First-principles data

AgBa6Sb2I3 [C2/m]
functional: r2SCAN+rVV10
E_hull: 51 meV atom⁻¹
cohesive energy: 3.58 eV per atom
crystal density: 4.95 g/cc
ΔE_f with SOC: -1.372 eV per atom

I-42d ZnGeAs2(110) on P-4m2 AlInAs2(112) [zincblende (110)], fit 2
functional: r2SCAN+rVV10
work of separation per unit interface area: 1.58 J/m²
minimum distance across the interface: 2.43 Å
dipole at the interface: 0.18 eV

NaTlZnCl4 [P21/m]
functional: r2SCAN+rVV10 shifted to the HSE06 gap
refractive index for 589 nm light polarised parallel to the b-axis: 1.83
n(589 nm) at 8° from the a axis: 1.84
refractive index (589 nm, nearly ⊥ ab plane): 1.90

ZnAu6Ca5 [Immm]
functional: r²SCAN
average volume per atom: 22 A^3/atom

Sn2Mg2As3P [C2], point defect Al_Sn
functional: HSE06
acceptor ionization energy (0/−1): 0.04 eV
(0/−1) acceptor level below the conduction band: 1.44 eV

AgInSnTe4 [I-4]
functional: r2SCAN+rVV10
density of states effective mass for electrons: 0.49 m_e
electron effective density of states (Nc) at 300 K: 8.5e+18 cm^-3
energy separation to the next conduction band: 0.42 eV
hole effective mass m_p*: 0.46 m_e
density of states effective mass of holes: 1.1 m_e
VB effective density of states at 300 K: 3.1e+19 cm^-3

Ga6Sr5O14 [P21/c], point defect Ga_i, in the growth that favours it most
functional: r2SCAN with HSE06 band edges
remark: further charges may be stable
formation energy in the +3 charge state with the Fermi level at the valence band maximum: -5.40 eV
formation energy in the +2 charge state with the Fermi level at the valence band maximum: -2.33 eV

CrZnAgF6 [P-31c]
functional: r2SCAN+U
vibrational Helmholtz energy A_vib at 50 K: 49 meV atom⁻¹
vibrational Helmholtz energy A_vib at 100 K: 46 meV atom⁻¹
vibrational Helmholtz energy A_vib at 200 K: 32 meV atom⁻¹
vibrational Helmholtz energy A_vib at 298 K: 8 meV atom⁻¹
vibrational Helmholtz energy A_vib at 600 K: -102 meV atom⁻¹
vibrational Helmholtz energy A_vib at 1000 K: -306 meV atom⁻¹

calcite-type InBO3 [R-3c], -1% uniaxial strain along [1-100]
functional: GLLB-SC
conduction-band effective mass: 0.46 m_e

Ca6K2Si4O15 [P2/c], point defect H_i, in the growth that favours it most
functional: r2SCAN with HSE06 band edges
defect formation energy with E_F halfway between the VBM and CBM: 1.44 eV

Sr2FeSnO6 [P4/mmm]
functional: r2SCAN+U
formation energy: -2.4 eV per atom

Al2SbP [I-42d]
functional: AMSET without the carriers' screening of phonons (r2SCAN's bands fitted to HSE06's, with spin-orbit coupling)
ratio of POP to total scattering rate for holes in the pristine crystal at T = 600 K: 86 %
AMSET p-type PF_best/PF_worst at 600 K and the optimal doping for the best axis: 1.2
AMSET best-axis power factor S²σ at optimal hole doping at 600 K: 35.7 μW/(cm K²)
AMSET-predicted p-type electrical conductivity at a carrier density of 10¹⁹ cm⁻³ and T = 600 K: 50 S/cm
hole mobility at p = 10¹⁹ cm⁻³ and 600 K (AMSET): 31 cm2/V·s

BiSrCsBr6 [P-31c], on the lattice of CsCaBiBr6
functional: DD-RSH-CAM
computed band-gap energy: 6.0 eV

LaRh4As3 [P4/mmm]
functional: r²SCAN
unscreened Drude plasma energy: 3.35 eV
smallest principal Drude plasma energy ħω_p: 3.09 eV
ħω of the lowest plasmon: 10.22 eV
plasmonic FOM (−Re ε/Im ε) at 633 nm: 0.24
α_s (opaque sample): 43 %
daylight transmission at 10 nm thickness: 28 %

SnSiS3 [P21/c]
functional: r2SCAN+SOC
energy separation of the spin-split valence bands: 0.00 meV
valence-band linear Rashba/Dresselhaus spin-splitting coefficient: 0.00 eV Å
spin splitting Δ_CB: 0.00 meV
spin-splitting coefficient α for conduction electrons: 0.00 eV Å

CrB-type TaB(010)/orthorhombic ZrGeTe4(010) stack
functional: r2SCAN+rVV10
minimum interfacial distance: 2.55 Å
interfacial dipole energy: -0.48 eV